r2SCAN+rVV10 run on C13H12ClNO (P2_1, No. 4) finished: principal component of the electric field gradient at the oxygen site = -14.3 ×10²¹ V/m², O-site field-gradient asymmetry parameter = 0.81, magnitude of the O quadrupole coupling constant = 8.86 MHz, highest nuclear quadrupole resonance frequency of oxygen = 2.42 MHz, principal component of the electric field gradient at the nitrogen site = -3.10 ×10²¹ V/m², N-site field-gradient asymmetry parameter = 0.98
r2SCAN meta-GGA run on LaRh2Si (Cmcm, No. 63) finished: principal component of the electric field gradient at the lanthanum site = -3.30 ×10²¹ V/m², La-site field-gradient asymmetry parameter = 0.52, magnitude of the La quadrupole coupling constant = 16.4 MHz, highest nuclear quadrupole resonance frequency of lanthanum = 3.42 MHz, principal component of the electric field gradient at the silicon site = -1.66 ×10²¹ V/m², Si-site field-gradient asymmetry parameter = 0.00
r2SCAN meta-GGA run on AuIn2Mg4 (I4/mmm, No. 139) finished: principal component of the electric field gradient at the magnesium site = 1.22 ×10²¹ V/m², Mg-site field-gradient asymmetry parameter = 0.92, magnitude of the Mg quadrupole coupling constant = 5.88 MHz, highest nuclear quadrupole resonance frequency of magnesium = 1.58 MHz, principal component of the electric field gradient at the indium site = -4.62 ×10²¹ V/m², In-site field-gradient asymmetry parameter = 0.00
r2SCAN meta-GGA run on Pu2C3-type gadolinium sesquicarbide finished: principal component of the electric field gradient at the gadolinium site = -11.8 ×10²¹ V/m², Gd-site field-gradient asymmetry parameter = 0.00, magnitude of the Gd quadrupole coupling constant = 363 MHz, highest nuclear quadrupole resonance frequency of gadolinium = 182 MHz, principal component of the electric field gradient at the carbon site = -4.32 ×10²¹ V/m², C-site field-gradient asymmetry parameter = 0.32
r2SCAN+U run on F6RbTl2V (P2_1/c, No. 14) finished: principal component of the electric field gradient at the vanadium site = -9.25 ×10²¹ V/m², V-site field-gradient asymmetry parameter = 0.06, magnitude of the V quadrupole coupling constant = 11.6 MHz, highest nuclear quadrupole resonance frequency of vanadium = 2.49 MHz
r2SCAN meta-GGA run on Co3In16Zr4 (P4/mmm, No. 123) finished: principal component of the electric field gradient at the zirconium site = 2.29 ×10²¹ V/m², Zr-site field-gradient asymmetry parameter = 0.16, magnitude of the Zr quadrupole coupling constant = 9.75 MHz, highest nuclear quadrupole resonance frequency of zirconium = 2.91 MHz
r2SCAN+rVV10 run on BiNiIn2S6 (P21/m) finished: principal component of the electric field gradient at the bismuth site = -23.9 ×10²¹ V/m², Bi-site field-gradient asymmetry parameter = 0.55, magnitude of the Bi quadrupole coupling constant = 244 MHz, highest nuclear quadrupole resonance frequency of bismuth = 39.7 MHz, principal component of the electric field gradient at the nickel site = 8.42 ×10²¹ V/m², Ni-site field-gradient asymmetry parameter = 0.84
r2SCAN meta-GGA run on KZnBr3·2H2O (P2_1/c, No. 14) finished: principal component of the electric field gradient at the potassium site = -0.86 ×10²¹ V/m², K-site field-gradient asymmetry parameter = 0.93, magnitude of the K quadrupole coupling constant = 1.26 MHz, highest nuclear quadrupole resonance frequency of potassium = 0.714 MHz, principal component of the electric field gradient at the zinc site = 1.56 ×10²¹ V/m², Zn-site field-gradient asymmetry parameter = 1
r2SCAN meta-GGA run on Mg2Sc2Zn (I4/mmm, No. 139) finished: principal component of the electric field gradient at the scandium site = 0.66 ×10²¹ V/m², Sc-site field-gradient asymmetry parameter = 0.00, magnitude of the Sc quadrupole coupling constant = 3.53 MHz, highest nuclear quadrupole resonance frequency of scandium = 0.757 MHz, principal component of the electric field gradient at the magnesium site = -0.08 ×10²¹ V/m², Mg-site field-gradient asymmetry parameter = 0.00
r2SCAN meta-GGA run on PdCu5Ga2 (Pbam) finished: principal component of the electric field gradient at the palladium site = -5.67 ×10²¹ V/m², Pd-site field-gradient asymmetry parameter = 0.26, magnitude of the Pd quadrupole coupling constant = 90.6 MHz, highest nuclear quadrupole resonance frequency of palladium = 26.8 MHz, principal component of the electric field gradient at the gallium site = 2.08 ×10²¹ V/m², Ga-site field-gradient asymmetry parameter = 0.39
r2SCAN meta-GGA run on Al3Ge2NiZr3 (P-62m, No. 189) finished: principal component of the electric field gradient at the zirconium site = 1.65 ×10²¹ V/m², Zr-site field-gradient asymmetry parameter = 0.56, magnitude of the Zr quadrupole coupling constant = 7.04 MHz, highest nuclear quadrupole resonance frequency of zirconium = 2.00 MHz, principal component of the electric field gradient at the nickel site = -3.07 ×10²¹ V/m², Ni-site field-gradient asymmetry parameter = 0.00
r2SCAN+U run on CoCs2F6K (Immm, No. 71) finished: principal component of the electric field gradient at the cesium site = -0.91 ×10²¹ V/m², Cs-site field-gradient asymmetry parameter = 0.76, magnitude of the Cs quadrupole coupling constant = 0.076 MHz, highest nuclear quadrupole resonance frequency of cesium = 0.015 MHz, principal component of the electric field gradient at the potassium site = -0.28 ×10²¹ V/m², K-site field-gradient asymmetry parameter = 0.58
r2SCAN meta-GGA run on ordered Hf2In0.5Al0.5 (C2/m, No. 12) finished: principal component of the electric field gradient at the indium site = 13.4 ×10²¹ V/m², In-site field-gradient asymmetry parameter = 0.48, magnitude of the In quadrupole coupling constant = 251 MHz, highest nuclear quadrupole resonance frequency of indium = 41.0 MHz, principal component of the electric field gradient at the aluminum site = -2.21 ×10²¹ V/m², Al-site field-gradient asymmetry parameter = 0.91
r2SCAN meta-GGA run on Ge6Ho2Ni (Amm2, No. 38) finished: principal component of the electric field gradient at the nickel site = -3.05 ×10²¹ V/m², Ni-site field-gradient asymmetry parameter = 0.36, magnitude of the Ni quadrupole coupling constant = 11.9 MHz, highest nuclear quadrupole resonance frequency of nickel = 6.09 MHz
r2SCAN+rVV10 run on C3H4CdIN3S (P2_1/c, No. 14) finished: principal component of the electric field gradient at the cadmium site = -7.17 ×10²¹ V/m², Cd-site field-gradient asymmetry parameter = 0.87, principal component of the electric field gradient at the sulfur site = 21.5 ×10²¹ V/m², S-site field-gradient asymmetry parameter = 0.71, magnitude of the S quadrupole coupling constant = 36.1 MHz, highest nuclear quadrupole resonance frequency of sulfur = 19.5 MHz
r2SCAN+U run on Ag3CrF8 (C222, No. 21) finished: principal component of the electric field gradient at the chromium site = 1.35 ×10²¹ V/m², Cr-site field-gradient asymmetry parameter = 0.39, magnitude of the Cr quadrupole coupling constant = 4.89 MHz, highest nuclear quadrupole resonance frequency of chromium = 2.51 MHz
r2SCAN+U run on CoGaO4Tl (Imma, No. 74) finished: principal component of the electric field gradient at the thallium site = 7.16 ×10²¹ V/m², Tl-site field-gradient asymmetry parameter = 0.13, principal component of the electric field gradient at the cobalt site = 11.1 ×10²¹ V/m², Co-site field-gradient asymmetry parameter = 0.34, magnitude of the Co quadrupole coupling constant = 113 MHz, highest nuclear quadrupole resonance frequency of cobalt = 23.9 MHz
r2SCAN+U run on Tl2U3WO12 (P-1) finished: principal component of the electric field gradient at the thallium site = 3.90 ×10²¹ V/m², Tl-site field-gradient asymmetry parameter = 0.87, principal component of the electric field gradient at the tungsten site = -7.67 ×10²¹ V/m², W-site field-gradient asymmetry parameter = 0.53
r2SCAN+rVV10 run on Cl6CsInNb (C2/c, No. 15) finished: principal component of the electric field gradient at the cesium site = 9.02 ×10²¹ V/m², Cs-site field-gradient asymmetry parameter = 0.40, magnitude of the Cs quadrupole coupling constant = 0.748 MHz, highest nuclear quadrupole resonance frequency of cesium = 0.158 MHz, principal component of the electric field gradient at the indium site = -6.44 ×10²¹ V/m², In-site field-gradient asymmetry parameter = 0.91
r2SCAN+rVV10 run on C10H18O4S2 (P2_1/c, No. 14) finished: principal component of the electric field gradient at the sulfur site = 7.21 ×10²¹ V/m², S-site field-gradient asymmetry parameter = 0.68, magnitude of the S quadrupole coupling constant = 12.1 MHz, highest nuclear quadrupole resonance frequency of sulfur = 6.50 MHz
r2SCAN+rVV10 run on As2Sb (C2/m, No. 12) finished: principal component of the electric field gradient at the antimony site = -13.2 ×10²¹ V/m², Sb-site field-gradient asymmetry parameter = 0.70, magnitude of the Sb quadrupole coupling constant = 173 MHz, highest nuclear quadrupole resonance frequency of antimony = 48.1 MHz
r2SCAN meta-GGA run on LiCeSn2 (Cmcm) finished: principal component of the electric field gradient at the lithium site = 0.03 ×10²¹ V/m²
r2SCAN meta-GGA run on FeNi3Pd6 (P2_1/m, No. 11) finished: principal component of the electric field gradient at the iron site = -0.61 ×10²¹ V/m², Fe-site field-gradient asymmetry parameter = 0.59
r2SCAN+rVV10 run on Cs2Mg3GeAs4 (C222) finished: principal component of the electric field gradient at the cesium site = -4.47 ×10²¹ V/m², Cs-site field-gradient asymmetry parameter = 0.57, magnitude of the Cs quadrupole coupling constant = 0.371 MHz, highest nuclear quadrupole resonance frequency of cesium = 0.077 MHz, principal component of the electric field gradient at the germanium site = 0.61 ×10²¹ V/m², Ge-site field-gradient asymmetry parameter = 0.03